First-principles data

MgCd3Zn3Se7 (space group R3m) | PET-OMat-S (machine-learned potential) | unit-cell volume (hexagonal axes) 1123 Å³ | number of formula units Z 3
tetragonal Zr-Pd-Ag compound Zr2Pd3Ag (space group P4mm, no. 99) | SevenNet-0 (machine-learned potential) | unit-cell volume 108.0 Å³ | number of formula units Z 1
monoclinic CrV3O8 (chromium vanadium oxide) (space group Cm, no. 8) | r2SCAN+U | unit-cell volume 236.9 Å³ | number of atoms in the cell 24
monoclinic Ge3S4Se2 (space group C2/m, no. 12) | rVV10 | unit-cell volume (Z = 2) 389.5 Å³
orthorhombic hafnium silicate (space group Cmmm, no. 65) | MACE-MPA-0+D3(BJ) (machine-learned potential) | unit-cell volume (Z = 2) 120.4 Å³ | volume per atom 10.04 Å³
A15 Nb3Si | DFT-PBEsol | unit-cell volume 129.6 Å³ | number of formula units Z 2
orthorhombic Ca-Au-Ga compound Ca2Au3Ga (space group Pmm2, no. 25) | DFT-HSE06 | unit-cell volume (Z = 1) 137.5 Å³
trigonal Hg3Zn3S2Se4 (space group P3m1, no. 156) | DFT-HSE06 | unit-cell volume (12 atoms) 301.3 Å³
tetragonal Co2Pd3Si10 (cobalt palladium silicide) (space group I4/mmm, no. 139) | SevenNet-l3i5 (machine-learned potential) (remark: doubtful: it relaxed to a cell whose proportions differ from the given one's by over 8%) | unit-cell volume 443.7 Å³ | number of atoms in the cell 30
tetragonal Pb2ZrSnO6 (lead zirconium tin oxide) (space group P4/mmm, no. 123) | WC | unit-cell volume (10 atoms) 140.7 Å³ | volume per atom 14.07 Å³
tetragonal CaCo2BP (space group I4mm, no. 107) | DFT-r2SCAN | unit-cell volume 134.4 Å³ | number of atoms in the cell 10
monoclinic BeHg4Te5 (beryllium mercury telluride) (space group Cm, no. 8) | DFT-HSE06 | unit-cell volume (20 atoms) 645.9 Å³
monoclinic In4Ga2P3As3 (space group Cm, no. 8) | PET-MAD-S 1.6 (machine-learned potential) | unit-cell volume (24 atoms) 602.3 Å³
trigonal Sr-Mg-Bi compound SrMg2Bi2 (space group P-3m1, no. 164) | DFT-PBE | unit-cell volume (Z = 1) 164.8 Å³
cubic PbScO3 (lead scandium oxide) (space group Pm-3m, no. 221) | DFT-PBEsol | unit-cell volume (5 atoms) 68.57 Å³
Al3BiAsSb (space group P3m1) | DFT-PBEsol | unit-cell volume (Z = 1) 167.5 Å³